Computed values

Cs2NiRhS4 in P2/c, -3% uniaxial strain along [010]; HSE12; total magnetic moment per atom: 0.12 μ_B/atom